[N12] CaAgSi3 [I4mm, no. 107]: unit cell volume (10 atoms) = 177.0 Å³
[r²SCAN] GeSi31 [I-43m, no. 217]: unit cell volume (Z = 2) = 1295 Å³
[r²SCAN] Cs2MgGe4 [Pccn, no. 56]: unit cell volume (28 atoms) = 1100 Å³
[vdW-DF3-opt1] rock-salt ZrN [Fm-3m]: unit cell volume = 95.28 Å³, number of formula units Z = 4, volume per atom = 11.91 Å³
[r²SCAN] HgCr2S4 [Fd-3m]: unit cell volume = 1092 Å³, number of formula units Z = 8, volume per atom = 19.50 Å³
[DFT-LDA] Ga2Al2N3P [Cmm2]: unit cell volume = 205.8 Å³, number of atoms in the cell = 16
[r²SCAN] AgCrF5 [C2/c, no. 15]: unit cell volume (Z = 4) = 393.7 Å³
[DFT-LDA] W3Ag [Cmmm, no. 65]: unit cell volume (8 atoms) = 124.2 Å³
[r²SCAN] BiZn24V15O64 [Cm, no. 8]: unit cell volume (Z = 2) = 2325 Å³
[rigid-ion Morse (force field)] tetragonal SrZrO3: unit cell volume (Z = 4) = 282.4 Å³, volume per atom = 14.12 Å³
[SevenNet-0 (machine-learned potential)] MnHgSSe [P3m1, no. 156]: unit cell volume (4 atoms) = 106.9 Å³
[GGA-PBEsol] LaAuO3 [P2_1/m, no. 11]: unit cell volume (Z = 2) = 154.4 Å³, volume per atom = 15.44 Å³
[r²SCAN] TlSr2MoReTcO12 [C2/c, no. 15]: unit cell volume (72 atoms) = 1126 Å³, volume per atom = 15.64 Å³
[GGA-PBEsol] CsKS [F-43m, no. 216]: unit cell volume (Z = 4) = 458.9 Å³, volume per atom = 38.24 Å³
[PET-OMat-S (machine-learned potential)] In2Ga2N3As [R3m, no. 160]: unit cell volume (hexagonal axes) = 399.0 Å³, number of atoms in the cell = 24
[MS0] FeIr7 [Fm-3m, no. 225] (remark: not the ground state): unit cell volume (32 atoms) = 436.7 Å³
[r²SCAN] CsInGe [P4/nmm]: unit cell volume = 201.7 Å³, number of formula units Z = 2
[r²SCAN] CrPt2Sn [Fm-3m, no. 225] (remark: not the ground state): unit cell volume (16 atoms) = 264.5 Å³, volume per atom = 16.53 Å³
[GGA-PBE] Zr4CN3 [Pm-3m]: unit cell volume = 98.81 Å³, number of atoms in the cell = 8
[r²SCAN] MgNi2O4 [Fd-3m]: unit cell volume (Z = 8) = 552.2 Å³
[B3LYP] CaH4O2Br2 [C2/m, no. 12]: unit cell volume = 364.0 Å³, number of formula units Z = 2, volume per atom = 20.22 Å³
[PBE+D3(BJ)] SiSSe [P3m1]: unit cell volume (3 atoms) = 57.89 Å³, volume per atom = 19.30 Å³
[r²SCAN] Cu5Ag2 [I4/mmm, no. 139]: unit cell volume (14 atoms) = 184.0 Å³
[r²SCAN+rVV10] PrCrThN3 [Imm2, no. 44]: unit cell volume (Z = 2) = 174.4 Å³